First-principles data

With r2SCAN+rVV10, we obtain for tetragonal UAsTe in P4/nmm a 6d orbital population per U atom (occupied states) of 2.5, a 5f orbital population per U atom (occupied states) of 3.0, a centre of gravity of the occupied U 5f states with respect to the Fermi energy of -0.49 eV, a 4s orbital population per As atom (occupied states) of 1.6, a centre of gravity of the occupied As 4s states with respect to the Fermi energy of -10.55 eV and a 4p orbital population per As atom (occupied states) of 3.3.
Calculations on trigonal Fe<sub>2</sub>SnBr<sub>6</sub>Cl<sub>2</sub> in P-3 with r2SCAN+U+rVV10 yield a 3d orbital population per Fe atom (occupied states) of 5.9, a DOS-weighted average of E − E<sub>VBM</sub> over occupied Fe 3d states of -5.91 eV, a 5s orbital population per Sn atom (occupied states) of 1.9, a DOS-weighted average of E − E<sub>VBM</sub> over occupied Sn 5s states of -4.87 eV, a 5p orbital population per Sn atom (occupied states) of 1.4 and a 4p orbital population per Br atom (occupied states) of 5.4.
Calculations on EuIrGa2 in Cmcm with r2SCAN yield a 5d orbital population per Eu atom (occupied states) of 1.7, a centre of gravity of the occupied Eu 5d states with respect to the Fermi energy of -3.12 eV, a 4f orbital population per Eu atom (occupied states) of 6.8, a centre of gravity of the occupied Eu 4f states with respect to the Fermi energy of -0.37 eV, a 5d orbital population per Ir atom (occupied states) of 8.1 and a centre of gravity of the occupied Ir 5d states with respect to the Fermi energy of -2.71 eV.
With r2SCAN, we obtain for KBS2O8 in P4/ncc a 3p orbital population per K atom (occupied states) of 6.0, a DOS-weighted average of E − E<sub>VBM</sub> over occupied K 3p states of -10.21 eV, a 2p orbital population per B atom (occupied states) of 1.1, a DOS-weighted average of E − E<sub>VBM</sub> over occupied B 2p states of -7.54 eV, a 3p orbital population per S atom (occupied states) of 1.3 and a DOS-weighted average of E − E<sub>VBM</sub> over occupied S 3p states of -6.35 eV.
With r2SCAN, we obtain for tetragonal strontium nickel iridium silicide (SrNiIrSi<sub>2</sub>) in I-4m2 a 3d orbital population per Ni atom (occupied states) of 8.9, a centre of gravity of the occupied Ni 3d states with respect to the Fermi energy of -2.53 eV, a 5d orbital population per Ir atom (occupied states) of 8.2, a centre of gravity of the occupied Ir 5d states with respect to the Fermi energy of -3.71 eV, a 3p orbital population per Si atom (occupied states) of 3.1 and a centre of gravity of the occupied Si 3p states with respect to the Fermi energy of -3.70 eV.
With r2SCAN, we obtain for monoclinic Y<sub>2</sub>NiGa intermetallic in P2<sub>1</sub>/m a 4p orbital population per Ga atom (occupied states) of 2.5 and a centre of gravity of the occupied Ga 4p states with respect to the Fermi energy of -1.83 eV.
Calculations on BaCu(SeO4)2 in P-1 with r2SCAN+U yield a 5p orbital population per Ba atom (occupied states) of 6.0, a DOS-weighted average of E − E<sub>VBM</sub> over occupied Ba 5p states of -10.64 eV, a 3d orbital population per Cu atom (occupied states) of 9.1, a DOS-weighted average of E − E<sub>VBM</sub> over occupied Cu 3d states of -3.07 eV, a 4p orbital population per Se atom (occupied states) of 1.4 and a DOS-weighted average of E − E<sub>VBM</sub> over occupied Se 4p states of -5.62 eV.
Calculations on cubic Cu<sub>6</sub>IO<sub>8</sub>Br in Fm-3m with r2SCAN yield a 3d orbital population per Cu atom (occupied states) of 9.2, a DOS-weighted average of E − E<sub>VBM</sub> over occupied Cu 3d states of -2.73 eV, a 5p orbital population per I atom (occupied states) of 2.4, a DOS-weighted average of E − E<sub>VBM</sub> over occupied I 5p states of -6.60 eV, a 4p orbital population per Br atom (occupied states) of 5.7 and a DOS-weighted average of E − E<sub>VBM</sub> over occupied Br 4p states of -2.36 eV.